alpha-manganese(II,III) oxide by Boltzmann equation in the hybrid HSE06 → relative coherence contribution to the lattice thermal conductivity at 300 K (BTE, HSE06) 4.56 %, mean ratio of phonon linewidth to phonon frequency at 300 K from the Boltzmann equation with HSE06 force constants 1.72 %
CuInSnSe4 (I-4) by Boltzmann equation in the hybrid HSE06 → relative coherence contribution to the lattice thermal conductivity at 300 K (BTE, HSE06) 1.20 %, anisotropy factor κ_lat(max)/κ_lat(min) at T = 300 K from the BTE with the HSE06 hybrid functional 1.58, min. principal κL (300 K, BTE, HSE06) 3.71 W m⁻¹ K⁻¹, mean ratio of phonon linewidth to phonon frequency at 300 K from the Boltzmann equation with HSE06 force constants 1.60 %, Tr(κph)/3 at 300 K at the HSE06 level 4.43 W m⁻¹ K⁻¹